{"compound": "monoclinic Na3GaTeO6", "space_group": "C2, #5", "method": "r2SCAN meta-GGA", "total spin moment [μB per formula unit]": 0.00}
{"compound": "tetragonal Mn2FeAl3", "space_group": "P4/mmm, #123", "method": "PBEsol+SOC", "magnetic moment [μB/formula unit]": 0.00}
{"compound": "orthorhombic Y3GaC3", "space_group": "Pmma, #51", "method": "r²SCAN+rVV10", "magnetic moment [μB per formula unit]": 0.00}
{"compound": "triclinic MgCoO3", "space_group": "P-1, #2", "method": "r²SCAN+U", "net magnetic moment [μB per formula unit]": 0.00}